Computed values

Task: estimate the DFT-HSE06 result for hexagonal WZn3N4 in P6_3mc, no. 186.
Answer: volume of the conventional unit cell (Z = 2) 196.5 Å³

Task: estimate the DFT-r2SCAN result for HoTm in P-6m2.
Answer: volume of the conventional unit cell 62.42 Å³ and number of atoms in the cell 2

Q: What does r2SCANh give for tetragonal OsO2 in P4_2/mnm, no. 136?
A: The volume of the conventional unit cell is 64.32 Å³, the number of atoms in the cell is 6 and the volume per atom is 10.72 Å³.

Q: What does DFT-r2SCAN give for Hf3ZrC4 in Pm-3m?
A: The volume of the conventional unit cell is 101.1 Å³, the number of formula units Z is 1 and the volume per atom is 12.63 Å³.

Q: What does DFT-PBEsol give for cubic BePdSi in F-43m, no. 216?
A: The volume of the conventional unit cell (Z = 4) is 167.8 Å³.

Q: What does DFT-PBEsol give for tetragonal Li8Pd in I4/mmm, no. 139?
A: The volume of the conventional unit cell is 307.3 Å³ and the number of formula units Z is 2.

Task: estimate the DFT-PBEsol result for orthorhombic PdCaO3 in Cmcm, no. 63.
Answer: volume of the conventional unit cell 221.6 Å³ and number of formula units Z 4

Task: estimate the DFT-HSE06 result for Fr4ZnSb2 in R-3m.
Answer: volume of the conventional unit cell (hexagonal axes, 21 atoms) 1179 Å³ and volume per atom 56.14 Å³

Q: What does DFT-r2SCAN give for ZrNi3Si2 in P6/mmm?
A: The volume of the conventional unit cell (Z = 1) is 77.34 Å³.

Task: estimate the Stillinger-Weber (force field) result for trigonal ZnCdTe2 in P3m1, no. 156.
Answer: volume of the conventional unit cell 124.1 Å³, number of formula units Z 1 and volume per atom 31.02 Å³

Q: What does PET-OMat-S (machine-learned potential) give for monoclinic Mn2YLaCSi2 in Cm, no. 8?
A: The volume of the conventional unit cell (14 atoms) is 237.6 Å³.

Q: What does PET-OMat-S (machine-learned potential) give for LaCaSi4 in I-4m2?
A: The volume of the conventional unit cell is 256.9 Å³, the number of formula units Z is 2 and the volume per atom is 21.41 Å³.

Q: What does DFT-PBEsol give for monoclinic ZnAu5Ag4 in P2/m, no. 10?
A: The volume of the conventional unit cell (10 atoms) is 165.1 Å³.

Q: What does PBE+D3(BJ) give for monoclinic Sn2SSe3 in C2/m, no. 12?
A: The volume of the conventional unit cell (24 atoms) is 597.2 Å³.

Q: What does MACE-MPA-0 (machine-learned potential) give for Fe2NiW in P4/mmm?
A: The volume of the conventional unit cell is 47.22 Å³, the number of atoms in the cell is 4 and the volume per atom is 11.80 Å³.

Task: estimate the DFT-HSE06 result for tetragonal ZnScMg in P4/nmm, no. 129.
Answer: volume of the conventional unit cell (Z = 2) 121.5 Å³

Task: estimate the PET-OMAD-S (machine-learned potential) result for monoclinic Cd2Pt4Y3Ca in C2, no. 5.
Answer: volume of the conventional unit cell (20 atoms) 424.6 Å³

Task: estimate the DFT (LDA) result for orthorhombic ScSeCl in Pmmn, no. 59.
Answer: volume of the conventional unit cell 139.3 Å³ and number of atoms in the cell 6

Q: What does DFT-r2SCAN give for monoclinic AlB5O in C2/m, no. 12?
A: The volume of the conventional unit cell is 242.0 Å³ and the number of formula units Z is 4.

Task: estimate the PET-MAD-S 1.6 (machine-learned potential) result for orthorhombic AuTa5 in Cmmm, no. 65.
Answer: volume of the conventional unit cell (Z = 2) 213.2 Å³

Task: estimate the DFT-r2SCAN result for α-AlNaO2.
Answer: volume of the conventional unit cell (hexagonal axes, 12 atoms) 112.2 Å³ and volume per atom 9.350 Å³

Q: What does HSEsol give for monoclinic GaBi7K16Cl40 in Cm, no. 8?
A: The volume of the conventional unit cell is 3453 Å³, the number of formula units Z is 2 and the volume per atom is 26.98 Å³.

Q: What does MACE-MPA-0 (machine-learned potential) give for orthorhombic TiZrSr2O6 in Pmm2, no. 25?
A: The volume of the conventional unit cell (10 atoms) is 138.0 Å³.

Q: What does r2SCAN+rVV10 give for trigonal In2MgS4 in P-3m1, no. 164?
A: The volume of the conventional unit cell is 165.8 Å³, the number of formula units Z is 1 and the volume per atom is 23.68 Å³.